Simulation summary

## B2 nickel monoaluminide [Pm-3m, #221]
HSEsol results
mean density of states in a window of roughly ±0.2 eV centred on EF: 0.295 states/eV per atom
average electron speed at the Fermi level: 9.701 10⁵ m/s

## triclinic C20H18F4N2NiO6 [P-1, #2]
r²SCAN+rVV10 results
ratio of bulk to shear moduli (K/G): 2.83
speed of sound (longitudinal): 3.76 km/s
shear-wave speed cs: 1.84 km/s
average sound velocity: 2.07 km/s
Debye temp.: 288 K
minimal lattice thermal conductivity (k_min): 0.90 W m⁻¹ K⁻¹

## L21 Ni2VGa
OFR2 results
local spin moment on Ni: 0.00 Bohr magnetons
local spin moment on V: 0.00 Bohr magnetons

## tetragonal HfS (hafnium monosulfide) [I41md, #109], (110) face, 13.1 Å thick film
DFT-r2SCAN results
CBM depth below vacuum: 2.76 eV

## tetragonal MgMnPt6 [P4/mmm, #123]
DFT-r2SCAN results
3d-projected electron count per Mn site in the occupied bands: 5.5
EF-referenced center of mass of the occupied Mn 3d partial DOS: -2.85 eV
5d-projected electron count per Pt site in the occupied bands: 9.0
EF-referenced center of mass of the occupied Pt 5d partial DOS: -3.41 eV

## InP (indium phosphide), antimony hopping between interstitial positions, q=+3
DFT-HSE06 results
ΔEm for three-dimensional migration: 0.92 eV

## C-type gadolinium oxide
r²SCAN+rVV10 results
cohesive energy: 7.20 eV/atom

## triclinic TlPd(SO4)2 [P-1, #2]
r²SCAN shifted to the HSE06 gap results
computed excess of the optical onset over the energy gap: 0.10 eV
direct optical absorption onset E_onset at 10 μm⁻¹: 2.98 eV
absorption coefficient at 589 nm from direct transitions: 0.00 per μm
photovoltaic efficiency limit of a 0.5 μm film from direct optical transitions: 11.2 %